Computed values

## orthorhombic InB<sub>5</sub>P<sub>6</sub> in Amm2
PBE+D3(BJ) results
unit cell volume (24 atoms): 404.5 Å³

## orthorhombic Ta<sub>3</sub>Mo<sub>5</sub> in Fmmm
HSE06 results
unit cell volume: 519.2 Å³
number of atoms in the cell: 32

## Ta4MnNi in I422
r2SCAN results
unit cell volume: 189.8 Å³
number of atoms in the cell: 12

## monoclinic Y<sub>4</sub>Ag<sub>4</sub>O<sub>9</sub> in Pm
r2SCAN results
unit cell volume: 263.7 Å³
number of formula units Z: 1

## cotunnite-type SrH<sub>2</sub> in Pnma
PBEsol results
unit cell volume (12 atoms): 171.5 Å³
volume per atom: 14.29 Å³

## TiWSe5 in I4mm
PBE results
unit cell volume (Z = 2): 531.4 Å³
volume per atom: 37.95 Å³

## SrSiO3 in P212121
r2SCAN results
unit cell volume: 284.3 Å³
number of formula units Z: 4

## orthorhombic LaCu<sub>2</sub>Sn in Pmmn
r2SCAN results
unit cell volume: 168.1 Å³
number of formula units Z: 2
volume per atom: 21.01 Å³

## trigonal MnNb<sub>2</sub>S<sub>4</sub> in P-3m1
r2SCAN+rVV10 results
unit cell volume (7 atoms): 121.0 Å³
volume per atom: 17.28 Å³

## tetragonal TaNbAl<sub>6</sub> in P4/mmm
r2SCAN results
unit cell volume: 125.6 Å³
number of formula units Z: 1

## BaLaCuS3 in Cmcm
r2SCAN results
unit cell volume (Z = 4): 606.4 Å³

## rhombohedral NaSbSe<sub>2</sub> in R-3m
mBEEF results
unit cell volume (hexagonal axes): 307.7 Å³
number of formula units Z: 3

## cubic LiCoNiGe in F-43m
r2SCAN results
unit cell volume (Z = 4): 176.2 Å³

## LaGaOSe2 in Pbcm
r2SCAN results
unit cell volume (Z = 4): 408.5 Å³

## monoclinic FeNiAs<sub>2</sub>O<sub>8</sub> in Pc
PBE+U results
unit cell volume: 410.2 Å³
number of atoms in the cell: 24

## tetragonal CaMg<sub>2</sub>Zn<sub>3</sub> in P4/mmm
LDA results
unit cell volume (Z = 1): 112.1 Å³
volume per atom: 18.68 Å³